First-principles data

With r2SCAN, we obtain for Pt$_2$HfCa [Fm$\bar{3}$m, #225] a volumetric mass density of 13.34 g cm⁻³, a decomposition energy ΔE$_d$ (compound minus competing phases) of 175 meV atom⁻¹, a cohesive energy of 5.89 eV/atom and a density of states at the Fermi level of 0.50 per eV per atom. Calculations on ScSi$_3$N$_5$ [Pnma, #62] with r2SCAN yield a volumetric mass density of 3.16 g cm⁻³, a decomposition energy ΔE$_d$ (compound minus competing phases) of 86 meV atom⁻¹ and a cohesive energy of 6.06 eV/atom. Calculations on In$_2$GeSe [I$\bar{4}$2d, #122] with r2SCAN yield a volumetric mass density of 5.35 g cm⁻³ and a cohesive energy of 3.14 eV/atom. Calculations on La$_5$Te$_5$S$_2$ [C2/m, #12] with r2SCAN+rVV10 yield a volumetric mass density of 5.82 g cm⁻³, a decomposition energy ΔE$_d$ (compound minus competing phases) of 41 meV atom⁻¹, a cohesive energy of 5.35 eV/atom and a density of states at the Fermi level of 0.18 per eV per atom. With r2SCAN, we obtain for Zr$_7$Mg$_2$O$_{16}$ [P$\bar{1}$, #2] a volumetric mass density of 5.35 g cm⁻³, a decomposition energy ΔE$_d$ (compound minus competing phases) of 75 meV atom⁻¹ and a cohesive energy of 7.08 eV/atom. With r2SCAN, we obtain for Zn$_4$Ag$_4$Ca$_3$ [C2/m, #12] a volumetric mass density of 5.68 g cm⁻³. With r2SCAN, we obtain for PdSrAs$_2$O$_6$ [R3m, #160] a volumetric mass density of 4.350 g cm⁻³, an average nearest-neighbor distance ⟨d$_{NN}$⟩ of 1.902 Å, a unit cell dimension a of 5.688 Å, a c-axis lattice parameter of 17.98 Å and a mean bond length between the As site and its 6 nearest neighbours of 2.464 Å. With r2SCAN, we obtain for Al$_2$GaBN$_4$ [P2$_1$, #4] a volumetric mass density of 4.01 g cm⁻³ and a cohesive energy of 5.60 eV/atom. Calculations on In$_5$AuS$_4$Se$_4$ [P$\bar{4}$2m, #111] with PBEsol yield a volumetric mass density of 5.578 g cm⁻³, an average nearest-neighbor distance ⟨d$_{NN}$⟩ of 2.509 Å, a unit cell dimension a of 5.639 Å, a c-axis lattice parameter of 11.38 Å and a mean bond length between the Au site and its 4 nearest neighbours of 2.504 Å. With r2SCAN, we obtain for Ag$_5$OF$_4$ [I4/m, #87] (remark: elastically unstable) a volumetric mass density of 7.41 g cm⁻³. Calculations on a-Ge$_{17}$Sb$_{27}$Se$_{56}$ (at.%) with r2SCAN+rVV10 (remark: a learned potential made the glass) yield a specific mass of 5.00 g cm⁻³. With r2SCAN, we obtain for PdZn$_{28}$O$_{30}$ [P31m, #157] a volumetric mass density of 5.81 g cm⁻³, a decomposition energy ΔE$_d$ (compound minus competing phases) of 48 meV atom⁻¹ and a cohesive energy of 3.75 eV/atom. Calculations on SnIn$_2$Te$_4$ [P$\bar{4}$2m, #111] with r2SCAN+rVV10 (remark: elastically unstable) yield a volumetric mass density of 5.17 g cm⁻³. Calculations on SnHg$_3$SeTe$_3$ [R3m, #160] with r2SCAN yield a volumetric mass density of 8.788 g cm⁻³, an average nearest-neighbor distance ⟨d$_{NN}$⟩ of 2.992 Å, a unit cell dimension a of 4.303 Å and a mean bond length between the Hg site and its 6 nearest neighbours of 3.044 Å. With r2SCAN, we obtain for Yb2ScNbO6 [Fm-3m] a volumetric mass density of 7.52 g cm⁻³. With r2SCAN, we obtain for SrZnO2 [Pnma] a volumetric mass density of 5.58 g cm⁻³, a decomposition energy ΔE$_d$ (compound minus competing phases) of -13 meV atom⁻¹ and a cohesive energy of 4.54 eV/atom. Calculations on a-ZnO–SnO$_2$–HfO$_2$ (80 mol% ZnO, 12 mol% SnO$_2$, 8 mol% HfO$_2$) with r2SCAN+rVV10 (remark: a learned potential made the glass) yield a specific mass of 6.23 g cm⁻³. Calculations on HfGe [Pnma, #62] with PBEsol yield a volumetric mass density of 11.71 g cm⁻³, a decomposition energy ΔE$_d$ (compound minus competing phases) of -1 meV atom⁻¹ and a density of states at the Fermi level of 0.18 per eV per atom. With r2SCAN, we obtain for WAg$_2$O$_2$F$_4$ [Pbcn, #60] a volumetric mass density of 6.15 g cm⁻³. With r2SCAN, we obtain for Al$_2$PbMn [I4/mmm, #139] a volumetric mass density of 6.920 g cm⁻³, an average nearest-neighbor distance ⟨d$_{NN}$⟩ of 2.886 Å, a unit cell dimension a of 4.081 Å, a c-axis lattice parameter of 9.108 Å and a mean bond length between the Pb site and its 12 nearest neighbours of 3.000 Å. With r2SCAN, we obtain for Co$_5$Ge [P$\bar{3}$m1, #164] a volumetric mass density of 8.96 g cm⁻³, a cohesive energy of 4.58 eV/atom and a density of states at the Fermi level of 0.80 per eV per atom. With r2SCAN, we obtain for IrNiMoSi$_2$ [P2$_1$/m, #11] a volumetric mass density of 10.17 g cm⁻³, a decomposition energy ΔE$_d$ (compound minus competing phases) of 88 meV atom⁻¹, a cohesive energy of 5.86 eV/atom and a density of states at the Fermi level of 0.46 per eV per atom. Calculations on SnGaCo$_4$MnCr [P4/mmm, #123] with r2SCAN yield a volumetric mass density of 8.96 g cm⁻³, a decomposition energy ΔE$_d$ (compound minus competing phases) of 43 meV atom⁻¹, a cohesive energy of 4.04 eV/atom and a density of states at the Fermi level of 0.49 per eV per atom. Calculations on ordered GaAlTe$_{1.5}$S$_{0.5}$Se [P1, #1] with r2SCAN yield a volumetric mass density of 4.440 g cm⁻³, an average nearest-neighbor distance ⟨d$_{NN}$⟩ of 2.420 Å, a unit cell dimension a of 6.931 Å, a b-axis lattice constant of 7.075 Å, a c-axis lattice parameter of 7.152 Å and a mean separation ⟨d⟩ between sulfur and its 2 closest neighbors of 2.215 Å.